Simulation summary

Formula; Space group; Method; ΔEf [eV/atom]
In2Ga2Se5Te; Cm; r²SCAN+D4; -0.6
rhombohedral Ag₆OsF₁₂; R3̄, No. 148; r²SCAN; -1.5
C13H12Br2N2OZn; P-1; r²SCAN+rVV10; -0.1
Hf4C3O; Cmmm; r²SCAN+rVV10; -1.6